Simulation summary

According to HSE06 + spin-orbit coupling, free holes in monoclinic Mg3Ba2F10 in C2/m, #12 (remark: The holes are so heavy that they may hop rather than move in bands, which the calculation assumes) has a Seebeck coefficient α for a doping density of 1e+18/cm³ at 900 K of 866 μV K⁻¹, a Seebeck coefficient α for a doping density of 1e+19/cm³ at 900 K of 668 μV K⁻¹, a Seebeck coefficient α for a doping density of 1e+20/cm³ at 900 K of 470 μV K⁻¹ and a Seebeck coefficient α for a doping density of 1e+21/cm³ at 900 K of 274 μV K⁻¹. According to r²SCAN + spin-orbit coupling, conduction electrons in tetragonal aluminum thiophosphate (AlPS4) in P-42c, #112 has a Seebeck coefficient α for a doping density of 1e+18/cm³ at 900 K of -680 μV K⁻¹, a Seebeck coefficient α for a doping density of 1e+19/cm³ at 900 K of -482 μV K⁻¹, a Seebeck coefficient α for a doping density of 1e+20/cm³ at 900 K of -287 μV K⁻¹ and a Seebeck coefficient α for a doping density of 1e+21/cm³ at 900 K of -116 μV K⁻¹.